Calculated properties

BaCuP2O7 (space group P-1) was studied in r2SCAN+U, where its size of the Cu NMR quadrupolar coupling CQ equals 98.3 MHz and its highest Cu NQR frequency equals 49.2 MHz.
BaMgCuAs2 (space group I-4m2) was studied in DFT (r2SCAN), where its size of the Mg NMR quadrupolar coupling CQ equals 1.73 MHz, its highest Mg NQR frequency equals 0.519 MHz, its zz component of the Cu electric-field-gradient tensor in its principal axis system equals -0.29 ×10²¹ V/m², its EFG asymmetry parameter η at the Cu site equals 0.00, its size of the Cu NMR quadrupolar coupling CQ equals 1.56 MHz and its highest Cu NQR frequency equals 0.780 MHz.
Within r2SCAN+rVV10, CsLiYCl5 (space group C2/c) is found to have a size of the Li NMR quadrupolar coupling CQ of 0.034 MHz, a highest Li NQR frequency of 0.018 MHz, a zz component of the Y electric-field-gradient tensor in its principal axis system of -2.44 ×10²¹ V/m² and an EFG asymmetry parameter η at the Y site of 0.82.
Li₂ScInO₄ (space group #10) was studied in DFT (r2SCAN), where its size of the In NMR quadrupolar coupling CQ equals 73.9 MHz and its highest In NQR frequency equals 12.3 MHz.
Within r2SCAN+rVV10, Cs₂ThBr₆ (space group #164) is found to have a size of the Th NMR quadrupolar coupling CQ of 385 MHz, a highest Th NQR frequency of 116 MHz, a zz component of the Br electric-field-gradient tensor in its principal axis system of 5.95 ×10²¹ V/m², an EFG asymmetry parameter η at the Br site of 0.57, a size of the Br NMR quadrupolar coupling CQ of 44.4 MHz and a highest Br NQR frequency of 23.4 MHz.
Sc₂InP (space group #166) was studied in DFT (r2SCAN), where its size of the In NMR quadrupolar coupling CQ equals 501 MHz, its highest In NQR frequency equals 83.5 MHz, its zz component of the P electric-field-gradient tensor in its principal axis system equals 0.53 ×10²¹ V/m² and its EFG asymmetry parameter η at the P site equals 0.00.
Within DFT (r2SCAN), Nb₂VRu (space group #123) is found to have a size of the V NMR quadrupolar coupling CQ of 2.66 MHz, a highest V NQR frequency of 0.570 MHz, a zz component of the Ru electric-field-gradient tensor in its principal axis system of 6.65 ×10²¹ V/m², an EFG asymmetry parameter η at the Ru site of 0.00, a size of the Ru NMR quadrupolar coupling CQ of 74.0 MHz and a highest Ru NQR frequency of 22.2 MHz.
Ca₂GaSn₂ (space group #127) was studied in DFT (r2SCAN), where its size of the Ga NMR quadrupolar coupling CQ equals 4.03 MHz, its highest Ga NQR frequency equals 2.02 MHz, its zz component of the Sn electric-field-gradient tensor in its principal axis system equals -25.3 ×10²¹ V/m² and its EFG asymmetry parameter η at the Sn site equals 0.17.
LaPt4Ga (space group Cmmm) was studied in DFT (r2SCAN), where its size of the Ga NMR quadrupolar coupling CQ equals 27.9 MHz and its highest Ga NQR frequency equals 15.2 MHz.
Within r2SCAN+rVV10, CeOI (space group #129) is found to have a size of the I NMR quadrupolar coupling CQ of 69.1 MHz and a highest I NQR frequency of 19.8 MHz.
TlPb₂LaBr₈ (space group #10) was studied in r2SCAN+rVV10, where its size of the La NMR quadrupolar coupling CQ equals 15.2 MHz and its highest La NQR frequency equals 3.09 MHz.
Within DFT (r2SCAN), HfZrGe (space group #139) is found to have a size of the Zr NMR quadrupolar coupling CQ of 26.9 MHz, a highest Zr NQR frequency of 8.06 MHz, a zz component of the Ge electric-field-gradient tensor in its principal axis system of -1.41 ×10²¹ V/m², an EFG asymmetry parameter η at the Ge site of 0.00, a size of the Ge NMR quadrupolar coupling CQ of 6.69 MHz and a highest Ge NQR frequency of 1.11 MHz.
Sc₂MoRh₉ (space group #123) was studied in DFT (r2SCAN), where its size of the Mo NMR quadrupolar coupling CQ equals 0.256 MHz and its highest Mo NQR frequency equals 0.077 MHz.
Na₂Be₂F₇ (space group #12) was studied in DFT (r2SCAN), where its size of the Be NMR quadrupolar coupling CQ equals 0.615 MHz and its highest Be NQR frequency equals 0.351 MHz.
V₃Sb₂S₆ (space group #193) was studied in DFT (r2SCAN), where its size of the V NMR quadrupolar coupling CQ equals 5.23 MHz and its highest V NQR frequency equals 1.09 MHz.
TaMoSe₂S₂ (space group #187) was studied in r2SCAN+rVV10, where its size of the Mo NMR quadrupolar coupling CQ equals 3.76 MHz, its highest Mo NQR frequency equals 1.13 MHz, its zz component of the Se electric-field-gradient tensor in its principal axis system equals -10.3 ×10²¹ V/m², its EFG asymmetry parameter η at the Se site equals 0.00, its zz component of the S electric-field-gradient tensor in its principal axis system equals -3.18 ×10²¹ V/m² and its EFG asymmetry parameter η at the S site equals 0.00.
ScZr (space group Pnma) was studied in DFT (r2SCAN), where its size of the Zr NMR quadrupolar coupling CQ equals 23.3 MHz and its highest Zr NQR frequency equals 6.31 MHz.
Within r2SCAN+rVV10, Tl₃ScSb₂Se₆ (space group #12) is found to have a size of the Sb NMR quadrupolar coupling CQ of 17.8 MHz and a highest Sb NQR frequency of 5.33 MHz.
Ti₂TaSe₆ (space group #162) was studied in r2SCAN+rVV10, where its size of the Ta NMR quadrupolar coupling CQ equals 1027 MHz, its highest Ta NQR frequency equals 220 MHz, its zz component of the Se electric-field-gradient tensor in its principal axis system equals -2.95 ×10²¹ V/m² and its EFG asymmetry parameter η at the Se site equals 0.56.
Ba4AlBi4 (space group P42/nmc) was studied in r2SCAN+rVV10, where its size of the Al NMR quadrupolar coupling CQ equals 0.957 MHz, its highest Al NQR frequency equals 0.287 MHz, its zz component of the Bi electric-field-gradient tensor in its principal axis system equals 37.1 ×10²¹ V/m², its EFG asymmetry parameter η at the Bi site equals 0.34, its size of the Bi NMR quadrupolar coupling CQ equals 379 MHz and its highest Bi NQR frequency equals 62.6 MHz.
Within DFT (r2SCAN), Ba₂Zn₆In (space group #164) is found to have a size of the Zn NMR quadrupolar coupling CQ of 6.00 MHz, a highest Zn NQR frequency of 1.80 MHz, a zz component of the In electric-field-gradient tensor in its principal axis system of 7.23 ×10²¹ V/m², an EFG asymmetry parameter η at the In site of 0.00, a size of the In NMR quadrupolar coupling CQ of 135 MHz and a highest In NQR frequency of 22.5 MHz.
Within r2SCAN+rVV10, InVTe₃ (space group #11) is found to have a size of the V NMR quadrupolar coupling CQ of 4.53 MHz and a highest V NQR frequency of 0.966 MHz.
Within r2SCAN+U, KCaMoF₆ (space group #163) is found to have a size of the Ca NMR quadrupolar coupling CQ of 2.88 MHz, a highest Ca NQR frequency of 0.617 MHz, a zz component of the Mo electric-field-gradient tensor in its principal axis system of 2.21 ×10²¹ V/m², an EFG asymmetry parameter η at the Mo site of 0.00, a size of the Mo NMR quadrupolar coupling CQ of 1.18 MHz and a highest Mo NQR frequency of 0.353 MHz.
Within r2SCAN+U, GaCrAsO₆ (space group #102) is found to have a size of the Cr NMR quadrupolar coupling CQ of 35.3 MHz, a highest Cr NQR frequency of 17.8 MHz, a zz component of the As electric-field-gradient tensor in its principal axis system of -1.39 ×10²¹ V/m², an EFG asymmetry parameter η at the As site of 0.18, a size of the As NMR quadrupolar coupling CQ of 10.5 MHz and a highest As NQR frequency of 5.26 MHz.